- pyrite-type MgTe2 (Pa-3, No. 205), Se incorporated on the Te sublattice: HSE06 (0/−1) charge transition level above the VBM 1.62 eV, (0/−1) charge transition level below the CBM 0.20 eV, (−1/−2) charge transition level above the VBM 1.76 eV, (−1/−2) charge transition level below the CBM 0.06 eV
- 41.1In2O3·14Ga2O3·23.3ZnO·21.7SnO2 glass: r2SCAN+rVV10 (remark: a learned potential made the glass) amorphous limit of thermal conductivity (Cahill–Pohl) at 300 K 0.95 W/m-K, Cahill–Pohl κ_min in the high-temperature limit 1.1 W/m-K, longitudinal sound velocity 5.22 km s⁻¹, transverse sound velocity 2.63 km s⁻¹
- Ca2PtCu3Ga4 (P-4m2): r²SCAN interband ε2 at 3 eV 4.7, interband ε2 at 5 eV 6.6
- orthorhombic BaSr2RuO5 (Immm, No. 71): r²SCAN Ba 5d PDOS at EF (states/eV/Ba atom) 0.020, Sr 4d PDOS at EF (states/eV/Sr atom) 0.017, Ru 4d PDOS at EF (states/eV/Ru atom) 0.58, O 2p PDOS at EF (states/eV/O atom) 0.048
- orthorhombic Mg8Ag2Sn (Imm2, No. 44): r²SCAN unscreened Drude plasma energy 4.89 eV, minimum Drude plasma frequency over polarization directions 4.38 eV, first (lowest) plasmon energy 11.18 eV, plasmonic figure of merit −ε′/ε″ at 633 nm 0.77, solar absorptivity of the opaque material 24 %, fraction of daylight transmitted by a 10-nm-thick film 16 %
- Ti2AuZn (I4/mmm): PET-OMat-S (machine-learned potential) volume 16.4 Å³ per atom
- KTaS4 (P1): HSE06 total magnetic moment per atom 0.00 Bohr magnetons per atom
- orthorhombic LiBaScTe3 (Cmcm, No. 63): r2SCAN+rVV10 shifted to the HSE06 gap theoretical offset of the absorption onset above the band gap 0.55 eV, energy at which direct absorption first reaches 10 per micrometre 2.41 eV, α_direct at λ = 589 nm 4.7 per μm, ideal PCE at 0.5 μm absorber thickness (direct transitions only) 17.7 %
- monoclinic ZrTe3 (P21/m, No. 11): MN12-SX theoretical VBM–CBM gap 0.00 eV; vs experiment: band gap 0 eV (monoclinic, a metal, no gap)
- Sr2FeAl3O8 (P21), at 300 K: r2SCAN+U intragranular κ_lat along the a axis (grain size 100 nm) 1.8 W/m-K, b-axis κph within one 100 nm crystallite 1.6 W/m-K, intragranular κ_lat along the c axis (grain size 100 nm) 1.8 W/m-K
- AgRuTeO6 (P-31c): r²SCAN electron occupation of the 4d subshell per silver atom 9.8, silver 4d band centre (filled states only, valence band top at zero) -1.56 eV, electron occupation of the 4d subshell per ruthenium atom 5.6, ruthenium 4d band centre (filled states only, valence band top at zero) -4.49 eV, electron occupation of the 5s subshell per tellurium atom 0.8, tellurium 5s band centre (filled states only, valence band top at zero) -10.55 eV
- Sc4TiPd5 (P4/mmm): r²SCAN ρ × λ (worst axis) 14.6 ×10⁻¹⁶ Ω m², spin polarization of the current -8 %